First-principles data

We ran r2SCAN+rVV10 on trigonal Zr₃Br₄Cl₂ in #156 and found that its me* (∥ ab) is 0.72 mₑ and its electron effective mass me* along the c direction is 0.84 mₑ.

We ran r2SCAN+rVV10 on C8H14N2O5 in Cc and found that its [10−1]-direction electron mass is 3.5 mₑ, its electron effective mass along [010] is 6.5 mₑ and its me* at 26° from the (100) plane normal is 22 mₑ.

We ran r2SCAN+rVV10 on triclinic C₈H₁₅N₃S in #2 and found that its me* at 5° from b is 0.76 mₑ and its me* at 5° from the (100) plane normal is 2.7 mₑ.

When monoclinic Mo₂Cr₂LaSr₃O₁₂ in #6 is calculated with r2SCAN+U, the conduction-band effective mass at 9° from [101] is 0.74 mₑ, the electron effective mass along [010] is 0.81 mₑ and the conduction-band effective mass at 9° from [10−1] is 1.1 mₑ.

When orthorhombic InNa₃Rb₂O₄ in #58 is calculated with DFT-r2SCAN, the electron effective mass me* along the c direction is 0.37 mₑ, the electron effective mass along the a axis is 0.38 mₑ and the electron effective mass along [010] is 0.39 mₑ.

We ran r2SCAN+U on orthorhombic Ti₄FeMgO₁₀ in #38 and found that its electron effective mass along [010] is 1.3 mₑ and its electron effective mass along the a axis is 3.9 mₑ.

We ran DFT-r2SCAN on orthorhombic RhBaF₅ in #19 and found that its electron effective mass me* along the c direction is 3.2 mₑ, its electron effective mass along the a axis is 6.3 mₑ and its electron effective mass along [010] is 12 mₑ.

We ran DFT-r2SCAN on orthorhombic TcNpCa₂N₅ in #36 and found that its electron effective mass along the a axis is 1.2 mₑ, its electron effective mass along [010] is 1.4 mₑ and its electron effective mass me* along the c direction is 30 mₑ.

We ran r2SCAN+rVV10 on monoclinic PdGeTeS₂ in #12 and found that its electron effective mass along [010] is 0.35 mₑ, its electron effective mass me* at 7° from c is 0.46 mₑ and its me* at 7° from the (100) plane normal is 1.5 mₑ.

We ran r2SCAN+rVV10 on orthorhombic SnBa₂Se₃F₂ in #62 and found that its electron effective mass along the a axis is 0.87 mₑ, its electron effective mass me* along the c direction is 1.0 mₑ and its electron effective mass along [010] is 5.7 mₑ.

We ran r2SCAN+U on monoclinic InCe₂Br₈ in #12 and found that its electron effective mass along a direction 20° from the reciprocal axis c* is 0.92 mₑ, its electron effective mass at 20° from the a axis is 4.5 mₑ and its electron effective mass along [010] is 5.7 mₑ.

We ran DFT-r2SCAN on monoclinic CrLuOS₂ in #12 and found that its electron effective mass along a direction 10° from the reciprocal axis c* is 1.0 mₑ, its electron effective mass along [010] is 1.4 mₑ and its electron effective mass at 10° from the a axis is 2.4 mₑ.